BaSrMgZnSi2 [Pmm2] (1 + 1 superlattice) was studied in AM05 (remark: doubtful: it includes the strain energy of another functional's geometry), where its E_f equals -0.41 eV per atom.
Ga3Cu2Sr [P6/mmm, #191] was studied in DFT (r2SCAN), where its E_f equals -0.33 eV per atom.
Ti11IrO24 [C2] was studied in r2SCAN+U, where its E_f equals -3.07 eV per atom.
Pt2NbTa [C2/m, #12] was studied in DFT (PBEsol), where its E_f equals -0.66 eV per atom.